Calculations on K1 Mg4 Sb3 (No. 166) with r2SCAN yield a cell volume V (hexagonal axes, Z = 3) of 731.6 Å³. Calculations on Pt1 Si2 Y2 (No. 127) with r2SCAN yield a unit cell volume of 191.5 Å³ and a number of atoms in the cell of 10. Calculations on Pb2SnZrO6 (Fm-3m) with PBE yield a conventional cell volume of 572.7 Å³, a number of formula units Z of 4 and a volume per atom of 14.32 Å³. Calculations on TiSiO4 (I41md) with rigid-ion Morse (force field) yield a cell volume of 226.2 Å³ and a number of formula units Z of 4. Calculations on O3 Sc2 (No. 33) with PBEsol yield a conventional cell volume of 486.0 Å³ and a number of formula units Z of 8. With MS-B86bl, we obtain for Cr2 N1 (No. 136) a unit-cell volume (6 atoms) of 58.45 Å³ and a volume per atom of 9.741 Å³. With PBEsol, we obtain for Eu1 Ge3 Pd1 (No. 107) a unit cell volume (Z = 2) of 195.5 Å³ and a volume per atom of 19.55 Å³. Calculations on Ag3 O4 (No. 14) with PBE yield a volume of the unit cell (14 atoms) of 194.9 Å³. Calculations on Ag2 In1 Mg3 (No. 123) with HSE06 (remark: doubtful: it relaxed to a cell whose proportions differ from the given one's by over 8%) yield a cell volume V of 119.3 Å³ and a number of atoms in the cell of 6. Calculations on H1 Ta2 (No. 77) with r2SCAN yield a cell volume V (Z = 4) of 155.8 Å³. With r2SCAN+U+rVV10, we obtain for CsFe2PuCl8 (C2) a cell volume V of 727.9 Å³ and a number of formula units Z of 2. Calculations on Cu5 Pd6 Ta1 (No. 65) with PBEsol yield a conventional cell volume of 323.3 Å³, a number of atoms in the cell of 24 and a volume per atom of 13.47 Å³.